Simulation summary

CoNiCu (P3m1); DFT-r2SCAN; net magnetization: 0.00 Bohr magnetons per atom
UPdSb₂ (P4/nmm), under biaxial strain of +1% in the (001) plane; DFT-HSE06; net magnetization: 0.00 Bohr magnetons per atom
ScCr₃As₃ (P4/nmm); r2SCAN+rVV10 (remark: the magnetic order is undecided); net magnetization: 0.00 Bohr magnetons per atom
Sr₂ScWO₆ (R3̄); r2SCAN+U; net magnetization: 0.00 Bohr magnetons per atom
Cu₅AlO₄ (R3m); DFT-r2SCAN (remark: the magnetic order is undecided); net magnetization: 0.05 Bohr magnetons per atom
Bi₄GeSe₄ (P3̄m1); r2SCAN+D4; net magnetization: 0.00 Bohr magnetons per atom
H₄Pb₂CuO₄I₂ (P4mm); LC-ωPBE; net magnetization: 0.08 Bohr magnetons per atom
MgNb₂O₆ (Pbcn); DFT-HSE06; net magnetization: 0.00 Bohr magnetons per atom
InGe₃N₃ (P2₁/m); DFT-r2SCAN; net magnetization: 0.00 Bohr magnetons per atom
WCo₂Pt (I4̄m2); DFT-r2SCAN; net magnetization: 0.65 Bohr magnetons per atom
U2Cu2In (P4/mbm); DFT-PBEsol (remark: not the ground state); net magnetization: 1.12 Bohr magnetons per atom
CuTa₂S₄ (P3m1); r2SCAN+rVV10; net magnetization: 0.00 Bohr magnetons per atom